First-principles data

crystal; symmetry; case; functional; remark; result
YWN3; C2/c; N interstitial, optimal growth conditions for forming the defect; r²SCAN with HSE06 band edges; further charges may be stable; "E_f(q = +3, EF = E_VBM) 0.28 eV; E_f(q = +2, EF = E_VBM) 1.25 eV; E_f(q = +1, EF = E_VBM) 2.19 eV; E_f(q = 0, EF = E_VBM) 3.61 eV; E_f(q = -1, EF = E_VBM) 5.43 eV; E_f(q = -2, EF = E_VBM) 8.73 eV"
SiSe2; P21/c; P on Si's site, site 4e at 0.34 0.15 0.72, in the growth that favours it most; r²SCAN+rVV10 with HSE06 band edges; -; "E_f(q = +1, EF = E_VBM) -0.71 eV; E_f(q = 0, EF = E_VBM) 0.72 eV; E_f(q = -1, EF = E_VBM) 2.54 eV"
Cu2CdSiSeS3; Cm; missing Si atom, optimal growth conditions for forming the defect; r²SCAN with HSE06 band edges; -; E_f(q = -4, EF = E_VBM) 10.30 eV
BaAgAs; P63/mmc; interstitial H, in the growth that favours it most; r²SCAN+rVV10 with HSE06 band edges; -; "E_f(q = +1, EF = E_VBM) 1.35 eV; E_f(q = 0, EF = E_VBM) 1.20 eV; E_f(q = -1, EF = E_VBM) 1.20 eV"
skutterudite Co2Ge3S3; -; Br at the S position, 18f (0.05, 0.45, 0.1), growth conditions giving the lowest defect formation energy; r²SCAN with HSE06 band edges; further charges may be stable; "E_f(q = +1, EF = E_VBM) 1.21 eV; E_f(q = 0, EF = E_VBM) 2.35 eV"
Rb2ZnH4; Pnma; H interstitial, assuming phase equilibrium with the bulk decomposition products; r²SCAN with HSE06 band edges; further charges may be stable; "E_f(q = +1, EF = E_VBM) -1.05 eV; E_f(q = 0, EF = E_VBM) 2.24 eV; E_f(q = -1, EF = E_VBM) 5.39 eV"
CaSc2O4; Fd-3m; Ca-on-Sc antisite, optimal growth conditions for forming the defect; r²SCAN with HSE06 band edges; further charges may be stable; "E_f(q = +1, EF = E_VBM) 2.58 eV; E_f(q = 0, EF = E_VBM) 1.99 eV; E_f(q = -1, EF = E_VBM) 2.83 eV"
MgSnAsP; I212121; missing Sn atom, optimal growth conditions for forming the defect; r²SCAN+rVV10 with HSE06 band edges; further charges may be stable; E_f(q = -4, EF = E_VBM) 9.77 eV
ZrCuSiAs-type LaZnAsO; P4/nmm; Zr on La's site, in the growth that favours it most; r²SCAN with HSE06 band edges; further charges may be stable; E_f(q = 0, EF = E_VBM) 1.16 eV
Na3AsS3; P213; Gd on Na's site, site 4a at 0.82 0.82 0.82, in the growth that favours it most; r²SCAN with HSE06 band edges; further charges may be stable; E_f(q = 0, EF = E_VBM) 2.31 eV
Sn(PF6)F; P1; O at the F position, 1a site at x = 0.03, y = 0.95, z = 0.43, growth conditions giving the lowest defect formation energy; r²SCAN+rVV10 with HSE06 band edges; -; "E_f(q = +1, EF = E_VBM) 0.96 eV; E_f(q = 0, EF = E_VBM) 2.25 eV; E_f(q = -1, EF = E_VBM) 3.70 eV"
Rb2GeS3; C2/m; H interstitial, optimal growth conditions for forming the defect; r²SCAN+rVV10 with HSE06 band edges; -; "E_f(q = +1, EF = E_VBM) -0.40 eV; E_f(q = 0, EF = E_VBM) 2.08 eV; E_f(q = -1, EF = E_VBM) 3.63 eV"
stannite-type Cu2ZnSnSe4; -; vanadium at the Sn position, optimal growth conditions for forming the defect; r²SCAN with HSE06 band edges; -; "E_f(q = +1, EF = E_VBM) 1.29 eV; E_f(q = 0, EF = E_VBM) 1.21 eV; E_f(q = -1, EF = E_VBM) 1.84 eV"
wolframite-type MgMoO4; -; F at the O position, Wyckoff position 4g (0.28, 0.39, 0.06), chemical potential limit giving the lowest defect formation energy; r²SCAN with HSE06 band edges; further charges may be stable; "E_f(q = +1, EF = E_VBM) -2.65 eV; E_f(q = 0, EF = E_VBM) 0.27 eV"
ordered MgTe0.5Se0.5; P3m1; F at the Se position, optimal growth conditions for forming the defect; r²SCAN+rVV10 with HSE06 band edges; -; "E_f(q = +1, EF = E_VBM) -0.23 eV; E_f(q = 0, EF = E_VBM) 2.00 eV; E_f(q = -1, EF = E_VBM) 4.24 eV"
ordered Mg0.5Zn0.5Se; P-4m2; Zn-on-Se antisite, optimal growth conditions for forming the defect; r²SCAN+rVV10 with HSE06 band edges; further charges may be stable; "E_f(q = +4, EF = E_VBM) -0.37 eV; E_f(q = +3, EF = E_VBM) -0.13 eV; E_f(q = +2, EF = E_VBM) -0.03 eV; E_f(q = +1, EF = E_VBM) 1.40 eV; E_f(q = 0, EF = E_VBM) 3.17 eV; E_f(q = -1, EF = E_VBM) 5.92 eV"
ordered GeSe0.875S0.125; P-1; Co at the Ge position, Wyckoff position 2i (0.33, 0.73, 0.63), at the chemical potential limit that most favours the defect; r²SCAN+rVV10 with HSE06 band edges; -; "E_f(q = +1, EF = E_VBM) 2.16 eV; E_f(q = 0, EF = E_VBM) 1.51 eV; E_f(q = -1, EF = E_VBM) 2.18 eV"
chalcopyrite CdGeP2; I-42d; missing Ge atom, optimal growth conditions for forming the defect; r²SCAN with HSE06 band edges; further charges may be stable; "E_f(q = +3, EF = E_VBM) 1.86 eV; E_f(q = +2, EF = E_VBM) 1.08 eV; E_f(q = +1, EF = E_VBM) 1.44 eV; E_f(q = 0, EF = E_VBM) 1.69 eV; E_f(q = -1, EF = E_VBM) 3.13 eV; E_f(q = -2, EF = E_VBM) 4.65 eV"
β-KBiS2; -; S interstitial, optimal growth conditions for forming the defect; r²SCAN+rVV10 with HSE06 band edges; further charges may be stable; "E_f(q = +4, EF = E_VBM) -0.66 eV; E_f(q = +3, EF = E_VBM) -0.42 eV; E_f(q = +2, EF = E_VBM) -0.12 eV; E_f(q = +1, EF = E_VBM) 0.68 eV; E_f(q = 0, EF = E_VBM) 1.42 eV; E_f(q = -2, EF = E_VBM) 5.94 eV"
ordered Mg0.25Cd0.5Zn0.25Te; I-4; F at the Te position, optimal growth conditions for forming the defect; r²SCAN+rVV10 with HSE06 band edges; -; "E_f(q = +1, EF = E_VBM) 1.18 eV; E_f(q = 0, EF = E_VBM) 2.87 eV; E_f(q = -1, EF = E_VBM) 3.78 eV; E_f(q = -2, EF = E_VBM) 6.54 eV; E_f(q = -3, EF = E_VBM) 9.04 eV"
BaInGaF6; P3m1; Si on Ga's site, in the growth that favours it most; r²SCAN with HSE06 band edges; -; "E_f(q = +1, EF = E_VBM) -1.30 eV; E_f(q = 0, EF = E_VBM) 2.59 eV; E_f(q = -1, EF = E_VBM) 6.59 eV"
BaZn(BO3)F; P-6; Fe at the Zn position, optimal growth conditions for forming the defect; r²SCAN with HSE06 band edges; -; "E_f(q = +1, EF = E_VBM) -2.46 eV; E_f(q = 0, EF = E_VBM) 0.55 eV; E_f(q = -1, EF = E_VBM) 6.07 eV"
ZnTe; -; W interstitial, optimal growth conditions for forming the defect; r²SCAN+rVV10 with HSE06 band edges; -; E_f(q = -3, EF = E_VBM) 13.18 eV
Ag3AsS4; Pmn21; Ag interstitial, optimal growth conditions for forming the defect; r²SCAN with HSE06 band edges; further charges may be stable; "E_f(q = +1, EF = E_VBM) -0.18 eV; E_f(q = 0, EF = E_VBM) 1.11 eV; E_f(q = -1, EF = E_VBM) 2.25 eV"